Simulation summary

hexagonal LiBC (space group P6₃/mmc) by HSE06 hybrid DFT -> calculated band gap 1.58 eV
orthorhombic CaZn₂In (space group Pmma) by r2SCAN meta-GGA -> calculated band gap 0.00 eV
BaAu2SnS4 (space group C2221) by r2SCAN+rVV10 -> calculated band gap 0.97 eV
monoclinic Na₂CaUO₄ (space group P2/m) by r2SCAN+U -> calculated band gap 1.68 eV
SrPbF6 (space group Fm-3m) by HSE06 hybrid DFT -> calculated band gap 6.04 eV
tetragonal Y₃UN₄ (space group I4/mmm) by HSE06 hybrid DFT -> calculated band gap 0.00 eV
tetragonal Sr₂Y₂Ge₂O (space group I4/mmm) by HSE06 hybrid DFT -> calculated band gap 0.00 eV
MgGaAlO4 (space group Imma) by r2SCAN meta-GGA -> calculated band gap 4.18 eV